First-principles data

* Lu5Se4P (I4/mmm, tetragonal): PBEsol (remark: without LO-TO splitting) maximum zone-center phonon frequency (no LO-TO splitting) 359 cm^-1
* Rb4PaNp3S8 (R-3m, rhombohedral): r²SCAN+rVV10 DOS at the Fermi level 0.29 per eV per atom
* Fm-3m GeTe(100)/P63/mmc CuAlO2(10-10) heterojunction: r²SCAN+rVV10 with HSE06 band edges valence-band offset (GeTe minus CuAlO2) 1.83 eV, conduction-band offset (GeTe minus CuAlO2) -1.40 eV
* La4Au9Al13 (P-6m2, hexagonal): r2SCAN unscreened Drude plasma energy 3.63 eV, smallest principal Drude plasma energy ħω_p 2.67 eV, lowest-energy plasmon 13.66 eV, Q_LSP (−ε′/ε″) at 633 nm 0.09, solar absorptance at zero transmittance 40 %, VLT (10 nm film) 26 %
* Ni5Al (Cmmm, orthorhombic), -4.5% uniaxial strain along [001]: MACE-MPA-0 (machine-learned potential) strain-induced change in total energy 6.924 meV atom⁻¹, uniaxial normal stress (compression negative) -4.197 GPa
* CaTiGeO5 (C2/c, monoclinic): r2SCAN mean net atomic charge of Ca from Bader analysis 1.65 e, mean net atomic charge of Ti from Bader analysis 2.39 e, mean net atomic charge of Ge from Bader analysis 2.46 e, mean net atomic charge of O from Bader analysis -1.30 e
* Al2WCN2 (R3m, rhombohedral): r2SCAN difference in %R between polarizations (λ = 555 nm) 14 points
* V3Te (Pm-3n, cubic): Meep, on r²SCAN ER of the wire-grid polarizer (WGP) at 248 nm 22.1 dB, transmission of the wire grid at 248 nm 44 %
* La5Bi4Te (Immm, orthorhombic): r²SCAN+rVV10 bulk modulus B0 55 GPa
* HfTiAs2Te2 (Imm2, orthorhombic): r2SCAN bulk modulus B0 86 GPa
* half-Heusler ZrNiGe (F-43m, cubic): HSE06 theoretical direct gap Eg^dir 1.43 eV, theoretical band gap with SOC 0.81 eV
* BaBi2Al4O12 (I4/m, tetragonal): r²SCAN shifted to the HSE06 gap zero-frequency electronic refractive index 1.96, ε_inf 3.82, refractive index n (λ = 589 nm) 2.01, long-wavelength birefringence 0.042, birefringence value (Δn) at λ = 589 nm 0.036, Abbe no. 22
* BiTeSe (C2/m, monoclinic), at 600 K: r²SCAN+rVV10 100 × F_cubic/F_harmonic at classical thermal displacements 28, 4ph percentage of the scattering rate of heat-carrying modes 17, coherence contribution to lattice thermal conductivity in percent 11
* LaCo2P2 (P4/nmm, tetragonal): r2SCAN Co–P nearest-neighbor distance 2.25 angstrom, La–P nearest-neighbor distance 3.03 angstrom
* Ga2Al2PSb3 (Cm, monoclinic): PET-OMat-S (machine-learned potential) cell volume per atom 27.5 Å³ per atom
* Mo2SiP (P-6m2, hexagonal): r2SCAN cell volume per atom 14.6 Å³ per atom
* Ti8CN7 (Fm-3m, cubic), dilute point defect O(N): r2SCAN enthalpy of dissolution per solute atom at saturation -0.07 eV, change in volume on solute incorporation 0.9 Å³ per solute atom
* Y3In3TiS8 (R-3m): r²SCAN+rVV10 theoretical energy gap 0.00 eV
* Mg2NiRuSb2 (Ibam, orthorhombic): r2SCAN real relative permittivity (n² − k²) at 633 nm 4.2, imaginary permittivity ε″ at 633 nm 9.8
* Ni4ZnAl3 (P4/mmm, tetragonal): r2SCAN plasma energy ħω_p 6.22 eV, root-mean-square Fermi velocity 6.32 ×10⁵ m/s, product of resistivity and mean free path 8.30 ×10⁻¹⁶ Ω m², minimum plasma energy ħω_p 5.62 eV, ħω_p (max) 6.51 eV, best-axis ρλ 7.50 ×10⁻¹⁶ Ω m²
* ordered Cd0.25Hg0.75Te (P-4m2, tetragonal): WC (remark: without LO-TO splitting) maximum zone-center phonon frequency (no LO-TO splitting) 160 cm^-1
* As2Se5 (Fdd2, orthorhombic): HSE06 theoretical energy gap 2.39 eV
* Ni6CuAl (P4/mmm, tetragonal): r2SCAN lightness (L*) 84, a* value 0.00, CIELAB b* 2, CIELAB chroma 2
* Cd2SeTe (R-3m): PBEsol formation energy per atom -0.35 eV per atom
* RaPb2As2 (R-3m, rhombohedral): r²SCAN+SOC spin splitting of the valence band 0.00 meV, k-linear spin-splitting coefficient of the valence band 0.00 eV Å, SOC-induced conduction-band spin splitting 0.00 meV, spin-splitting coefficient α for conduction electrons 0.00 eV Å
* TaMnP (P-62m): r2SCAN ⟨V_Bader⟩(Ta) 13.4 Å3, ⟨V_Bader⟩(Mn) 10.6 Å3, ⟨V_Bader⟩(P) 16.0 Å3
* Ti4CuGa3 (P4/mmm, tetragonal): r2SCAN slope of ln(magnetic moment) vs. ln(volume) 1.30, incompressibility K 128 GPa
* Sr3Au2 (R-3, rhombohedral): r2SCAN Au–Au nearest-neighbor distance 3.18 angstrom, Sr–Au nearest-neighbor distance 3.20 angstrom
* amorphous O-La (40 at.% La, balance O), electrons trapped by the film itself, mean over sites: HSE06 (remark: this method missed its lab check; a learned potential made the glass) vertical transition level (-1 → 0) relative to the valence band maximum 3.08 eV, -1 → 0 charge transition level below the conduction band bottom, atoms fixed in the relaxed structure of charge state -1 1.68 eV, vertical transition level (-2 → -1) relative to the valence band maximum 3.86 eV, -2 → -1 charge transition level below the conduction band bottom, atoms fixed in the relaxed structure of charge state -2 0.90 eV
* Ca3Ge2Si2 (C2/m, monoclinic): r2SCAN ε2^inter(0.5 eV) 24, ε2^inter(0.75 eV) 27, ε2^inter(1 eV) 17, ε2^inter(1.25 eV) 12, ε2^inter(1.5 eV) 13, ε2^inter(2 eV) 12
* GdUIr2 (P21/m): r2SCAN density of states at the Fermi level with spin-orbit coupling 0.82 per eV per atom
* Pb4ZrTi3O12 (I4mm, tetragonal), point defect V(Zr), in the growth that favours it most: r²SCAN with HSE06 band edges (remark: further charges may be stable) formation energy in the 0 charge state with the Fermi level at the valence band maximum 4.69 eV, formation energy in the -1 charge state with the Fermi level at the valence band maximum 5.23 eV, formation energy in the -2 charge state with the Fermi level at the valence band maximum 6.10 eV, formation energy in the -4 charge state with the Fermi level at the valence band maximum 6.67 eV